Calculated properties

cubic Cu2Mn3O8Zn (P4332) by r2SCAN+U (remark: without scattering by spins) => BTE-calculated LTC along the a axis at 300 K using r2SCAN+U 5.45 W m-1 K-1, lattice thermal conductivity along the b axis at 300 K (BTE, r2SCAN+U) 5.45 W m-1 K-1, κL along c at 300 K (r2SCAN+U, phonon BTE) 5.45 W m-1 K-1, largest eigenvalue of κ_lat (r2SCAN+U, phonon BTE, T = 300 K) 5.45 W m-1 K-1, directionally averaged isotopically pure lattice thermal conductivity κ_lat at 300 K from the Boltzmann transport equation with r²SCAN+U 5.48 W m-1 K-1